{"compound": "FeVO4", "space_group": "Imma", "method": "r2SCAN+U", "convex hull distance ΔE_hull [meV/atom]": 38, "ρ [g cm⁻³]": 4.52, "measured": "FeVO4 (phase not stated): density = 3.65 g/cm³ (crystalline phase)"}
{"compound": "UCe4O8S2", "space_group": "R-3m", "method": "r2SCAN+rVV10", "convex hull distance ΔE_hull [meV/atom]": 72, "cohesive energy of the solid [eV/atom]": 6.89, "ρ [g cm⁻³]": 6.84, "ΔHf (incl. SOC) [eV/atom]": -3.416}
{"compound": "LiH2I", "space_group": "Cmcm", "method": "r2SCAN+rVV10", "convex hull distance ΔE_hull [meV/atom]": 22, "cohesive energy of the solid [eV/atom]": 2.60, "ρ [g cm⁻³]": 2.85, "ΔHf (incl. SOC) [eV/atom]": -0.655}
{"compound": "rubidium potassium nickel bromide (Rb3K3NiBr8)", "space_group": "R-3m", "method": "r2SCAN+U+rVV10", "convex hull distance ΔE_hull [meV/atom]": 52, "ρ [g cm⁻³]": 3.15}
{"compound": "C10H6N8", "space_group": "P21/c", "method": "r2SCAN+rVV10", "convex hull distance ΔE_hull [meV/atom]": 359, "cohesive energy of the solid [eV/atom]": 5.18, "ρ [g cm⁻³]": 1.65}
{"compound": "GaSF", "space_group": "Pnnm", "method": "r2SCAN+rVV10", "convex hull distance ΔE_hull [meV/atom]": 106, "cohesive energy of the solid [eV/atom]": 3.99, "ρ [g cm⁻³]": 3.88}
{"compound": "silver vanadium oxide (Ag3V4O12)", "space_group": "P1", "method": "r²SCAN", "convex hull distance ΔE_hull [meV/atom]": 31, "cohesive energy of the solid [eV/atom]": 5.12, "ρ [g cm⁻³]": 4.91}
{"compound": "C14H17N3", "space_group": "P-1", "method": "r2SCAN+rVV10", "convex hull distance ΔE_hull [meV/atom]": 166, "cohesive energy of the solid [eV/atom]": 4.80, "ρ [g cm⁻³]": 1.21}
{"compound": "PbInSbBr6", "space_group": "P-31c", "method": "r2SCAN+rVV10", "convex hull distance ΔE_hull [meV/atom]": 130, "cohesive energy of the solid [eV/atom]": 2.70, "ρ [g cm⁻³]": 4.66, "ΔHf (incl. SOC) [eV/atom]": -0.729}
{"compound": "silver palladium fluoride (AgPdF4)", "space_group": "C2/c", "method": "r²SCAN", "convex hull distance ΔE_hull [meV/atom]": 48, "cohesive energy of the solid [eV/atom]": 3.13, "ρ [g cm⁻³]": 5.67}
{"compound": "cesium rubidium copper phosphide (Cs3RbCu2P2)", "space_group": "Pm", "method": "r2SCAN+rVV10", "convex hull distance ΔE_hull [meV/atom]": 4, "cohesive energy of the solid [eV/atom]": 2.73, "ρ [g cm⁻³]": 4.49}
{"compound": "rubidium palladium selenide (Rb2Pd3Se4)", "space_group": "Fmmm", "method": "r2SCAN+rVV10", "convex hull distance ΔE_hull [meV/atom]": 0.0, "cohesive energy of the solid [eV/atom]": 3.68, "ρ [g cm⁻³]": 5.65}